Task: estimate the DFT-r2SCAN result for HfSe (P-6m2).
Answer: unit cell volume (Z = 1) 38.46 Å³ and volume per atom 19.23 Å³

Task: estimate the BKS (force field) result for orthorhombic tridymite (SiO2) (C2221).
Answer: unit cell volume (Z = 8) 355.5 Å³

Task: estimate the PET-OMat-S (machine-learned potential) result for NaCl-type hafnium carbide.
Answer: unit cell volume 100.2 Å³ and number of formula units Z 4

Task: estimate the DFT-HSE06 result for K2(N3)Br (R-3m).
Answer: unit cell volume (hexagonal axes, Z = 3) 479.7 Å³

Q: What does DFT-r2SCAN give for Sc3NiPt2 (P-3m1)?
A: The unit cell volume is 102.5 Å³ and the number of atoms in the cell is 6.

Q: What does EAM (force field) give for PtAg (Pmmn)?
A: The unit cell volume is 61.98 Å³ and the number of atoms in the cell is 4.

Task: estimate the PET-MAD-S 1.6 (machine-learned potential) result for BaLuF5 (P4/mmm).
Answer: unit cell volume 96.01 Å³, number of atoms in the cell 7 and volume per atom 13.72 Å³

Q: What does DFT-r2SCAN give for Zn3In2O4 (R-3m)?
A: The unit cell volume (hexagonal axes, Z = 12) is 1545 Å³.

Task: estimate the MACE-MPA-0 (machine-learned potential) result for Cu2InAlO4 (P-3m1).
Answer: unit cell volume 98.16 Å³ and number of formula units Z 1

Task: estimate the DFT-PBE result for MgNi2H3 (I4/mmm).
Answer: unit cell volume 95.88 Å³, number of atoms in the cell 12 and volume per atom 7.990 Å³

Task: estimate the DFT (LDA) result for BaFBr (P-6m2).
Answer: unit cell volume (3 atoms) 74.66 Å³ and volume per atom 24.89 Å³

Task: estimate the DFT-PBE result for HfNiGe5 (P4/mmm).
Answer: unit cell volume (Z = 1) 124.1 Å³

Task: estimate the GFN1-xTB (tight binding) result for PbSi4C3Ge2 (R3m).
Answer: unit cell volume (hexagonal axes, Z = 3) 481.6 Å³

Task: estimate the r2SCAN+U result for K2PuO2Cl4 (C2/m).
Answer: unit cell volume (Z = 2) 456.7 Å³ and volume per atom 25.37 Å³

Q: What does DFT-HSE06 give for W2GeP (P4mm)?
A: The unit cell volume is 57.49 Å³ and the number of formula units Z is 1.

Task: estimate the DFT-r2SCAN result for NaPt4Ge4 (I422).
Answer: unit cell volume (18 atoms) 349.4 Å³